Calculations on monoclinic CdZnTe₂ (Cm, #8) with r²SCAN+rVV10 yield an average Bader volume of Cd of 24.1 Å^3, an average Bader volume of Zn of 17.1 Å^3 and an average Bader volume of Te of 41.7 Å^3.

Calculations on monoclinic Sr₂Mg₂Cu (C2/c, #15) with r2SCAN yield an average Bader volume of Sr of 25.0 Å^3, an average Bader volume of Mg of 27.4 Å^3 and an average Bader volume of Cu of 47.7 Å^3.

With r2SCAN, we obtain for orthorhombic Y₂AuSn (Amm2, #38) an average Bader volume of Y of 17.1 Å^3, an average Bader volume of Au of 34.6 Å^3 and an average Bader volume of Sn of 35.4 Å^3.

Calculations on FeNi3Pd6 (P21/m) with r2SCAN yield an average Bader volume of Fe of 10.7 Å^3, an average Bader volume of Ni of 11.1 Å^3 and an average Bader volume of Pd of 15.3 Å^3.

Calculations on orthorhombic Fr₃Li₂F₅ (Fmm2, #42) with r2SCAN yield an average Bader volume of Fr of 37.8 Å^3, an average Bader volume of Li of 3.4 Å^3 and an average Bader volume of F of 17.1 Å^3.

Calculations on tetragonal Ga₄Al (P4/mmm, #123) with r2SCAN yield an average Bader volume of Ga of 21.0 Å^3 and an average Bader volume of Al of 11.8 Å^3.

Calculations on monoclinic TaTe₂ (C2/m, #12) with r²SCAN+rVV10 yield an average Bader volume of Ta of 15.8 Å^3 and an average Bader volume of Te of 32.2 Å^3.

Calculations on orthorhombic LaMg₇Al₅ (Imm2, #44) with r2SCAN yield an average Bader volume of La of 27.0 Å^3 and an average Bader volume of Al of 34.6 Å^3.

With r²SCAN+rVV10, we obtain for orthorhombic Tl₄Bi₂S₅ (Pnma, #62) an average Bader volume of Tl of 29.9 Å^3, an average Bader volume of Bi of 22.1 Å^3 and an average Bader volume of S of 27.1 Å^3.

Calculations on orthorhombic LiSb₃O₄Br₂ (Amm2, #38) with r2SCAN yield an average Bader volume of Li of 3.9 Å^3, an average Bader volume of Sb of 17.6 Å^3, an average Bader volume of O of 13.5 Å^3 and an average Bader volume of Br of 32.7 Å^3.

With r²SCAN+rVV10, we obtain for monoclinic C₁₄H₁₂CuN₄O₄ (C2/c, #15) an average Bader volume of Cu of 11.6 Å^3, an average Bader volume of C of 9.6 Å^3, an average Bader volume of O of 16.2 Å^3, an average Bader volume of N of 14.0 Å^3 and an average Bader volume of H of 5.5 Å^3.

With r²SCAN+rVV10, we obtain for monoclinic InRhI₆ (C2, #5) an average Bader volume of In of 17.6 Å^3, an average Bader volume of Rh of 16.4 Å^3 and an average Bader volume of I of 42.3 Å^3.